Simulation summary

Task: estimate the CCSD(T) embedded in RPA+ result for Cu migration by the interstitial mechanism in HfO2 (monoclinic, charge +1) (remark: this method missed its lab check).
Answer: barrier height for (1 0 0) in-plane migration 1.97 eV

Q: What does r2SCAN meta-GGA give for Ge migration by the vacancy mechanism in Y2O3 (Ia-3) (bixbyite, on Y's site, paired with a vacancy of Y, charge -2)?
A: The E_mig for 3D diffusion is 2.48 eV and the highest transition state energy for dopant hopping is 2.19 eV.

Task: estimate the HSE06 on a learned potential's paths result for In(i) diffusion in ordered InAs0.875P0.125 (F-43m) (ion charge: 3, path: the easiest).
Answer: activation energy for migration 0.93 eV

Task: estimate the RPA+ on r2SCAN's orbitals result for H(i) diffusion in θ-Al2O3 (+1 charge state) (remark: this method missed its lab check).
Answer: E_m along [0 1 0] 0.38 eV